First-principles data

crystal  space group  case  method  remark  result
orthorhombic Fe4Pt3Mn  No. 47  -  MACE-MPA-0 (machine-learned potential)  -  shear modulus (Hill average) 77.99 GPa; Young's modulus (Hill average) 203.1 GPa; Poisson's ratio (Hill average) 0.302; longitudinal speed of sound in a polycrystal 4.584 km/s; transverse speed of sound in a polycrystal 2.441 km/s; elastic Debye temperature 339.4 K
triclinic C12H24N2O6S2V  No. 1  -  r2SCAN+rVV10  -  elastic constant (C11) 29.4 GPa; elastic constant (C12) 16.0 GPa; elastic constant (C13) 4.3 GPa; elastic constant (C22) 41.6 GPa; elastic constant (C23) 6.4 GPa; elastic constant (C33) 23.4 GPa
orthorhombic (H3O)Fe(AsF6)2F  No. 62  -  r2SCAN+U+rVV10  -  electron density of states mass 0.82 m_e; effective density of conduction states at 300 K 1.9e+19 per cm³; distance to the next conduction band of its spin 0.41 eV; hole density of states mass 30 m_e; effective density of valence states at 300 K 4.2e+21 per cm³; distance to the next valence band of its spin 0.00 eV
orthorhombic Mg2ZnO3  No. 36  Al_Zn, under the most favorable growth conditions for the defect  r2SCAN with HSE06 band edges  further charges may be stable  formation energy with Fermi level at valence band top (charge +1) -2.94 eV; formation energy with Fermi level at valence band top (charge 0) 1.25 eV